First-principles data

We ran MACE-MPA-0 (machine-learned potential) on As4HgSSc4 (space group R3m, no. 160) and found that its lowest q = 0 optical phonon frequency ν_opt (minus sign if imaginary) is 10.86 cm⁻¹.

When Pd8Te (space group I4/mmm) (-1% uniaxial strain along [001]) is calculated with DFT-PBEsol, the lowest q = 0 optical phonon frequency ν_opt (minus sign if imaginary) is 81.82 cm⁻¹.

When Al2NbPt (space group P4/mmm, no. 123) (-1.5% strain applied along the [001] axis) is calculated with HISS, the lowest q = 0 optical phonon frequency ν_opt (minus sign if imaginary) is 104.4 cm⁻¹.

We ran HSE06+D3(BJ) on arsenic sulfoiodide (space group C2/m, no. 12) (lattice parameters set to SbSI values) and found that its lowest q = 0 optical phonon frequency ν_opt (minus sign if imaginary) is -118.8 cm⁻¹.

When hafnium molybdate (space group P-3m1, no. 164) ((0001) plane strained biaxially by -3.6%, remaining dimensions unchanged) is calculated with r2SCAN+D3(BJ), the lowest q = 0 optical phonon frequency ν_opt (minus sign if imaginary) is -76.06 cm⁻¹.

When SSe5Sn3 (space group R3, no. 146) (applied [1-100]–[11-20] shear of +1.2%) is calculated with r2SCAN+D3(BJ), the lowest q = 0 optical phonon frequency ν_opt (minus sign if imaginary) is 64.13 cm⁻¹.

We ran MACE-MPA-0 (machine-learned potential) on Hf4RhZn (space group P4/mmm, no. 123) ((001) plane strained biaxially by +3%, remaining dimensions unchanged) and found that its lowest q = 0 optical phonon frequency ν_opt (minus sign if imaginary) is 54.12 cm⁻¹.

When Al6Pt4RhRu (space group I4/mmm, no. 139) is calculated with DFT-PBEsol, the lowest q = 0 optical phonon frequency ν_opt (minus sign if imaginary) is 56.05 cm⁻¹.